[DFT (r2SCAN)] Pt3Li2Sb2 (space group R3m): electrons per atom (filled shells, Pt 5d) = 9.2, band centre from the Fermi level (filled shells, Pt 5d) = -3.66 eV, electrons per atom (filled shells, Sb 5s) = 1.6, band centre from the Fermi level (filled shells, Sb 5s) = -10.39 eV, electrons per atom (filled shells, Sb 5p) = 3.5, band centre from the Fermi level (filled shells, Sb 5p) = -4.44 eV
[r2SCAN+U] PuLa3O8 (space group Cmcm): electrons per atom (filled shells, La 5d) = 1.1, band centre from the valence band top (filled shells, La 5d) = -2.09 eV, electrons per atom (filled shells, La 4f) = 0.2, band centre from the valence band top (filled shells, La 4f) = -1.20 eV, electrons per atom (filled shells, Pu 6d) = 1.6, band centre from the valence band top (filled shells, Pu 6d) = -3.46 eV
[r2SCAN+U] FeMn2CaSr3O10 (space group I4mm): states at the Fermi level = 0.093 per eV per atom
[r2SCAN+rVV10] Al3GaAs4 (space group P-43m): calculated least direct gap = 1.68 eV [observed: Ga0.25Al0.75As (alloy, F-43m): smallest direct gap 2.42 eV (300 K, Schottky barrier photoresponse)]
[DFT (r2SCAN)] Ga2ZnRuSc4 (space group R-3m): wavelength (dip in reflectance) = 450 nm, reflectance (dip in reflectance) = 46 %
[r2SCAN+rVV10] Mo3B2(201)/WC(10-10) interface: work of separation = 5.04 J/m², shortest distance across = 1.59 Å, contact potential = -0.644 eV
[DFT (r2SCAN)] IrPtCu2 (space group R-3m): magnon bandwidth = 221 meV
[r2SCAN+rVV10 with HSE06 band edges] single-layer ZrS2 contacted by Ir(111) (remark: the sheet didn't stay whole; this method failed a lab check: a barrier's change between two contacts, against spectra): electron barrier = 0.756 eV, hole barrier = 1.23 eV